According to r²SCAN+U, BaFeF4 [Cmc21] has a highest phonon frequency of 517 cm-1, a highest longitudinal phonon frequency at gamma of 517 cm-1, a mean phonon frequency of 215 cm-1, a Debye temperature of the mean phonon frequency of 413 K, a widest phonon gap of 9 cm-1 and a zero point energy of 40.1 meV/atom.
According to PET-OMat-S (machine-learned potential), Fe3SnGe [R-3m] has a shear modulus (Hill average) of 54.78 GPa, a Young's modulus (Hill average) of 140.3 GPa, an elastic constant C11 of 202.5 GPa, an elastic constant C12 of 99.85 GPa, an elastic constant C13 of 44.84 GPa and an elastic constant C33 of 184.3 GPa.
According to r²SCAN, substitutional B at the SiO2/Si(110) interface, Si site, graded interface model (0.8×10¹⁴ per cm²) (remark: a nearly equal site gives another shift; an idealized interface; this method failed its lab check) has a segregation energy (from the interior of Si) of -0.10 eV.
According to HSE12, the (101) surface of Ca3Ga2O6 [I4/mmm] (7.4 Å film) has a calculated band gap of 4.01 eV.
At the PET-MAD-S 1.6 (machine-learned potential) level, RbLi2H3 [Immm] shows a lowest optical phonon at the zone centre (negative if imaginary) of 183.9 cm⁻¹.
According to r²SCAN + SOC, CrMnAu2 [I-4m2] has an orbital moments (spins along c, Cr) of -0.032 μB.
According to r²SCAN+rVV10 with HSE06 band edges, K4GeSe4 [P-43n] (remark: only lower bounds) has a n type limit below conduction band of 0.20 eV.
According to r²SCAN, Ta7Ir [Pm-3] has a states at the Fermi level of 0.90 per eV per atom.
At the PET-OMat-S (machine-learned potential) level, Ag2ZnSiTe4 [I-4] (remark: without LO-TO splitting) shows a highest zone-center phonon of 321 cm-1.
According to r²SCAN, Ni2Au3CuSn6 [P-31m] (P-31m order with 33% unlike pairs) has a volume of 19.9 Å³/atom.
At the r²SCAN level, a (110)-oriented surface of Na3TaS4 (sodium tetrathiotantalate) [P-421c] shows a surface energy of 0.28 J/m2.
At the HSE06 + SOC level, free carriers (electrons) in Bi2O3 (bismuth(III) oxide) [Pbcn] shows a Seebeck coefficient at 900 K (doping 1e+18 per cm³) of -574 μV/K, a Seebeck coefficient at 900 K (doping 1e+19 per cm³) of -377 μV/K, a Seebeck coefficient at 900 K (doping 1e+20 per cm³) of -190 μV/K and a Seebeck coefficient at 900 K (doping 1e+21 per cm³) of -59 μV/K.